1. Bi3AsS6 in Cmc21: r²SCAN and r²SCAN+rVV10 (remark: signs depend on the cell's orientation) ionic contribution to the Pockels coefficient r33 17.7 pm/V, ionic contribution to the Pockels coefficient r13 -5.73 pm/V, ionic contribution to the Pockels coefficient r42 -3.95 pm/V, ionic contribution to the Pockels coefficient r51 -1.32 pm/V, ionic contribution to the Pockels coefficient r23 -0.66 pm/V
2. AuNiTe in F-43m, in the NiCuTe lattice: r²SCAN frequency of the lowest Γ-point optical mode (negative values denote imaginary frequencies) 138.3 cm-1
3. Ra2B2O5 in P-1: r²SCAN C45 4.3 GPa, C46 5.1 GPa, C56 3.5 GPa
4. ScAgSeS in R3m: r²SCAN with spin–orbit coupling intrinsic conductivity per unit relaxation time (σ/τ) at T = 900 K 0.0048 ×10¹⁸ per Ω m s
5. BaSrCo4O8 in P-3, +1.5% uniaxial strain along [0001]: GGA-PBEsol a-axis lattice constant 5.234 Å, unit cell dimension c 8.243 Å, theoretical density 4.998 g/cm3, average distance from each atom to its closest neighbor 1.940 Å, shortest Sr–neighbor distance in the first coordination shell 2.499 Å, maximum first-shell Sr–neighbour separation r_max 2.499 Å
6. Bi2CrZr6 in P-62m: r²SCAN number of electrons in occupied 4d states per Zr atom 3.1, E_F-referenced center of mass of the occupied Zr 4d partial DOS -1.56 eV, number of electrons in occupied 3d states per Cr atom 5.0, E_F-referenced center of mass of the occupied Cr 3d partial DOS -1.96 eV, number of electrons in occupied 6s states per Bi atom 1.6, E_F-referenced center of mass of the occupied Bi 6s partial DOS -11.76 eV
7. ordered Rb0.5K0.5BH4 in R-3m: r²SCAN with spin–orbit coupling SOC-induced valence-band spin splitting 0.00 meV, valence-band spin-splitting coefficient α 0.00 eV Å, conduction-band spin splitting 0.00 meV, SOC-induced spin-splitting parameter α (conduction band) 0.00 eV Å
8. Bi2AcLi2Na in P-3m1, at T = 300 K: r²SCAN+rVV10 lattice contribution to the thermal conductivity parallel to a 4.7 W/mK, lattice thermal conductivity along the b axis 4.7 W/mK, lattice part of the thermal conductivity along c 3.3 W/mK